r2SCAN meta-GGA predicts that ScSbO4 in I41md has a M_tot of 0.00 μB per formula unit.
r2SCAN meta-GGA predicts that MnP-type IrSi in Pnma has a M_tot of 0.00 μB per formula unit.
r²SCAN+rVV10 gives TlCu2SnBr8 in P-1 a M_tot of 0.00 μB per formula unit.
r2SCAN meta-GGA predicts that rhombohedral Sc-Hf-Re-Al compound Sc₂Hf₄Re₉Al₃ in R3̄m has a M_tot of 0.00 μB per formula unit.
r²SCAN+rVV10 gives triclinic BrCl₆Ga₂Li in P1 a M_tot of 0.00 μB per formula unit.
r²SCAN+rVV10 predicts that cubic titanium lead boride (Ti₃PbB) in Pm3̄m has a M_tot of 0.00 μB per formula unit.
PBE+U predicts that rhombohedral erbium vanadium carbide (ErVC₂) in R3̄m (remark: another spin order may be lower) has a M_tot of 3.00 μB per formula unit.
r²SCAN+U gives orthorhombic praseodymium yttrium oxide (PrYO₃) in Pnma (remark: 4f moments left out) a M_tot of 0.00 μB per formula unit.
r²SCAN+rVV10 gives tetragonal zinc indium tin antimonide (ZnIn₂SnSb₄) in I4̄ a M_tot of 0.00 μB per formula unit.
PBE+U predicts that monoclinic iron fluoride (Fe₄F₁₃) in Cm has a M_tot of 1.00 μB per formula unit.
DFT (PBEsol) gives FeB-type HfSi in Pnma a M_tot of 0.00 μB per formula unit.
r2SCAN meta-GGA predicts that cubic Zr-Pt-Be compound Zr₃Pt₂Be in Fd3̄m (remark: the magnetic order is undecided) has a M_tot of 0.00 μB per formula unit.